SCAN+rVV10 predicts that monoclinic SnInAg10 (space group C2/m) has a unit cell volume of 424.6 Å³, a number of formula units Z of 2 and a volume per atom of 17.69 Å³. PBEsol gives rhombohedral Ni3RuLu2 (space group R-3m) a unit-cell volume (hexagonal axes) of 265.4 Å³ and a number of formula units Z of 3. r2SCAN+rVV10 gives C9H16N3O5P (space group P-1) a unit cell volume of 586.2 Å³ and a number of formula units Z of 2. r2SCAN+U gives rhombohedral NpCsBr6 (space group R-3m) a unit cell volume (hexagonal axes, Z = 3) of 940.8 Å³. r2SCAN+U predicts that rhombohedral CrNaO2 (space group R3m) has a cell volume V (hexagonal axes, Z = 3) of 123.7 Å³. r²SCAN gives tetragonal Ta5SeS (space group I4mm) a conventional cell volume of 257.3 Å³ and a number of formula units Z of 2. PBEsol predicts that O3-NaCoO2 (space group R-3m) has a volume of the unit cell (hexagonal axes, 12 atoms) of 111.1 Å³ and a volume per atom of 9.261 Å³. PBEsol gives hcp Ru a volume of the conventional unit cell (2 atoms) of 26.62 Å³.